First-principles data

Q: What does strained cells' levels (r2SCAN, without spin-orbit coupling) give for ZnAlSbTe (R3m)?
A: The electron DP constant is 4.3 eV.

Task: estimate the strained cells' levels (r2SCAN, without spin-orbit coupling) result for tetragonal silver gallium telluride (AgGaTe2) (No. 122) (temperature: 300, bands: hse06, carriers: electrons, doping: 19).
Answer: electron DP constant 6.5 eV

Task: estimate the strained cells' levels (r2SCAN, without spin-orbit coupling) result for 1T-tin diselenide (No. 164) (temperature: 300, bands: hse06, carriers: electrons, doping: 19).
Answer: electron DP constant 2.0 eV